## Ca₂ScGaS₅ [Cmc2₁]
r2SCAN results
hole effective mass along c: 1.1 mₑ
hole effective mass along b: 1.3 mₑ
m*_h,a: 1.4 mₑ

## ScZrRuIr [F4̄3m]
r2SCAN results
formation energy per atom: -0.93 eV atom⁻¹

## Pt5Sn2 [P4/mmm]
r2SCAN results
N(E_F) including spin-orbit coupling: 0.21 per eV per atom

## Rb₂CuTaSe₄ [Fddd], magnesium-for-copper substitution
r²SCAN+rVV10 with HSE06 band edges results
ZPL (h⁺ capture at q = 0): 1.98 eV
structural relaxation energy after a defect of charge 0 captures a hole: 0.20 eV
mean phonon energy E_ph for capture of a hole by the 0 charge state: 22 meV
lower-bound Huang-Rhys factor for capture of a hole by the defect with charge 0: 8.9
classical barrier ΔE_b for non-radiative hole capture in the 0 charge state: 4.04 eV
peak emission energy E_em for hole capture at charge 0 (if radiative): 1.78 eV

## Ti₄RuPd [P4/mmm], (001) in-plane biaxial strain of -3%
r2SCAN results
remark: doubtful: the average over energy may be far from the value at the Fermi level itself, and can even change the other way
electronic density of states near the Fermi level (within about 0.2 eV): 0.743 states/eV per atom

## BaAu3 [R-3m]
r2SCAN results
Ba 5d projected DOS at the Fermi level (states/eV per Ba atom): 0.35
Au 5d projected DOS at the Fermi level (states/eV per Au atom): 0.066

## Ca2Ni4GeSb3 [P-4m2]
r2SCAN results
worst-axis ρ_0λ: 19.3 ×10⁻¹⁶ Ω m²

## Ga₂TeS₂ [Cc], tellurium on the gallium site, Wyckoff site 4a, x = 0, y = 0.07, z = 0
r²SCAN+rVV10 with HSE06 band edges results
no-phonon line energy for electron trapping by the defect in charge state 0: 1.25 eV
relaxation energy E_rel (electron capture, initial charge 0): 0.42 eV
mean phonon energy of the q → q − 1 electron-capture transition with q = 0: 22 meV
Huang–Rhys factor S (lower bound, electron capture, q = 0): 18.9
classical energy barrier to non-radiative electron capture by the defect in charge state 0: 0.40 eV
peak emission energy E_em for electron capture at charge 0 (if radiative): 0.82 eV

## Ta₂S₃ [P2₁/m]
r2SCAN results
average atomic basin volume of tantalum from Bader analysis: 13.2 Å^3
average atomic basin volume of sulfur from Bader analysis: 21.0 Å^3

## Ag2HgGeS4 [Pc], (010) surface, ending in 2 S over AgHg, from the bulk band edges
HSE06 results
surface ionization potential: 6.39 eV

## BaSbO2I [Cmcm]
r²SCAN+rVV10 results
number of 2p electrons per oxygen atom in filled states: 5.1
mean energy of the filled oxygen 2p states measured from the valence band edge: -3.15 eV
number of 5p electrons per iodine atom in filled states: 5.7
mean energy of the filled iodine 5p states measured from the valence band edge: -1.74 eV

## LaSc₅Ru₄ [P4/mmm]
r2SCAN results
DOS at E_F: 0.73 per eV per atom